Simulation summary

compound & symmetry & case & method & remark & result \\
\hline
Cu$_{2}$MgO$_{12}$Si$_{4}$ & P$\bar{1}$ & - & r²SCAN & - & shear modulus 58.6 GPa; Young's modulus 146 GPa; Poisson ratio 0.24; density 3.65 g/cm³; hydrostatic bulk modulus 79.6 GPa; universal anisotropy index 2.4 \\
CrMnO$_{6}$Ti & P4$_{2}$nm & - & r²SCAN+U & - & Curie temperature 106 K; mean field temperature 171 K; Curie Weiss temperature 146 K; magnon bandwidth 71 meV; spin wave stiffness 57 meV Å²; exchange stiffness 1.3 pJ/m \\
LaF3 & P63/mmc & holes & r²SCAN with spin–orbit coupling & - & Seebeck coefficient at 300 K (doping 1e+18 per cm³) 617 μV/K; Seebeck coefficient at 300 K (doping 1e+19 per cm³) 420 μV/K; Seebeck coefficient at 300 K (doping 1e+20 per cm³) 228 μV/K; Seebeck coefficient at 300 K (doping 1e+21 per cm³) 81 μV/K \\
RhSeF & C2/m & at 600 K & r²SCAN+rVV10 & - & frequency below which heat is carried in 100 nm grains (50%) 81 cm-1; frequency below which heat is carried in 100 nm grains (90%) 159 cm-1 \\
(100)-oriented Rh2O3(II)-type Fe$_{2}$O$_{3}$ surface & - & O termination above Fe & r²SCAN+U & - & outer atoms move out from slab middle (O) -0.07 Å \\
Cs$_{2}$LiNp$_{3}$S$_{8}$ & P1 & - & r²SCAN+rVV10 & - & field gradient Vzz (Li) 0.046 ×10²¹ V/m²; field gradient's asymmetry (Li) 0.48; quadrupole coupling size (Li) 0.045 MHz; highest NQR line (Li) 0.023 MHz \\
W3Mg on amorphous Al2O3 & - & - & r²SCAN & a learned potential made the glass & work function of the parted electrode 3.470 eV; unrelaxed work of separation 1.987 J/m² \\
CuGeS$_{7}$Y$_{3}$ & P6$_{3}$ & point defect V$_{\mathrm{Cu}}$ & HSE06 & - & transition level above valence band (+1/-1) 0.39 eV; transition level below conduction band (+1/-1) 2.47 eV \\
Cu$_{4}$NbTi$_{4}$W$_{3}$ & P$\bar{1}$ & at 2.5 GPa & PET-OMat-S (machine-learned potential) & - & volume 14.8 Å³/atom \\
hexagonal Cr$_{2}$AlC(10$\bar{1}$0)/orthorhombic BaPdS$_{2}$(110) & - & - & r²SCAN+rVV10 with HSE06 band edges & this method failed a lab check: a barrier's change between two metals on one substrate & electron barrier -0.02 eV; hole barrier 1.22 eV \\
Mg$_{5}$Pd$_{10}$Si$_{16}$ & F$\bar{4}$3m & - & r²SCAN & - & reflectance (450 nm) 51 %; reflectance (550 nm) 52 %; reflectance (633 nm) 50 %; reflectance (650 nm) 50 % \\
Al$_{2}$PdPt$_{2}$ & P4/mbm & - & r²SCAN & - & unscreened plasma energy of free electrons 5.64 eV; least unscreened plasma energy over polarisations 4.98 eV; lowest plasmon 15.72 eV; plasmonic quality −ε1/ε2 at 633 nm 0.12; sunlight absorbed by an opaque piece 38 %; daylight through a 10 nm film 25 % \\